* V5Mo3 (#123): PBEsol unit-cell volume (8 atoms) 109.8 Å³
* gray As (#166): LDA conventional cell volume (hexagonal axes, 6 atoms) 122.2 Å³